DFT results

Au$_3$LiNa$_2$ (space group #194) / r²SCAN / states at the Fermi level 0.25 per eV per atom
RuNi$_2$Y$_4$ (space group #12) / r²SCAN / states at the Fermi level 0.69 per eV per atom
NiTa$_2$Ge (space group #2) / r²SCAN / states at the Fermi level 0.67 per eV per atom
Sn$_3$Rh$_4$Sb (space group #6) / r²SCAN / states at the Fermi level 0.46 per eV per atom
GaAuIrLa$_2$ (space group #11) / r²SCAN / states at the Fermi level 0.80 per eV per atom
Ga$_4$Zn$_3$AuBa$_2$ (space group #115) / r²SCAN / states at the Fermi level 0.47 per eV per atom
Zr$_6$As$_2$N (space group #12) / r²SCAN / states at the Fermi level 0.56 per eV per atom
PtMo$_4$Nb$_5$ (space group #123) / r²SCAN / states at the Fermi level 0.75 per eV per atom